Simulation summary

CsMnBr3 (P6_3/mmc)
functional: SCAN
remark: in its own antiferromagnetic order
net moment per formula unit: 0.00 μB

ZrVCo (Cmcm)
functional: r²SCAN
magnetic moment per formula unit: 0.00 μB

Mn3As2 (P-3m1)
functional: r2SCAN+U
total spin moment per formula unit: 0.00 μB

EuTa2WS6 (Amm2)
functional: r²SCAN
remark: the magnetic order is undecided
magnetic moment: 7.0 μB/formula unit